Simulation summary

| Crystal | Symmetry | System | Method | Result |
|---|---|---|---|---|
| B3 BeS | - | - | DFT (r2SCAN) | mean lattice thermal conductivity at 300 K 150.9 W/(m K); mean lattice thermal conductivity at 300 K with a single isotope of each element 163.6 W/(m K) |
| chalcopyrite ZnSiN2 | - | external pressure of 1.5 GPa | PET-MAD-S 1.6+D3(BJ) (machine-learned potential) | mean lattice thermal conductivity at 300 K 56.98 W/(m K); lattice thermal conductivity across the c axis at 300 K 56.23 W/(m K); lattice thermal conductivity along the c axis at 300 K 58.50 W/(m K); mean lattice thermal conductivity at 300 K with a single isotope of each element 60.87 W/(m K) |
| ZnInNO | Pmc21 | - | PET-MAD-S 1.6 (machine-learned potential) | mean lattice thermal conductivity at 300 K 18.33 W/(m K); mean lattice thermal conductivity at 300 K with a single isotope of each element 18.68 W/(m K) |
| Mg2ZnO3 | I4/mmm | +2.4% uniaxial strain along [110] | PET-MAD-S 1.6 (machine-learned potential) | mean lattice thermal conductivity at 300 K 15.03 W/(m K); lattice thermal conductivity across the c axis at 300 K 16.19 W/(m K); mean lattice thermal conductivity at 300 K with a single isotope of each element 15.43 W/(m K) |